Calculated properties

Calculations on tetragonal AlIn₃Na₄Te₈ (space group P-4) with Meep, on r²SCAN+rVV10 with the gap of HSE06 yield a WGP extinction ratio at 248 nm of 54.2 dB and a TM transmittance of the wire-grid polarizer at 248 nm of 41 %.